First-principles data

According to DFT-r2SCAN, Cu₃Li₅ [#123] has a room-temperature resistivity of 9.4 μΩ-cm.
At the DFT-r2SCAN level, NbTaSi₃C₅ [#156] (under an applied pressure of 4.5 GPa) shows a room-temperature resistivity of 169.4 μΩ-cm.
According to DFT-PBEsol, Ti₂Ge [#139] has a room-temperature resistivity of 36.4 μΩ-cm.
At the DFT-PBEsol level, SnAgY₂ [#38] shows a room-temperature resistivity of 52.6 μΩ-cm.
According to DFT-PBEsol, Zr4CSb2P [P-3m1] has a room-temperature resistivity of 49.1 μΩ-cm.
At the DFT-r2SCAN level, InSc₂S [#160] shows a room-temperature resistivity of 33.0 μΩ-cm.
According to DFT-r2SCAN, Al₂Cu₃PdZr₂ [#156] has a room-temperature resistivity of 28.5 μΩ-cm.
According to DFT-r2SCAN, CuAu₆ [#123] has a room-temperature resistivity of 6.3 μΩ-cm.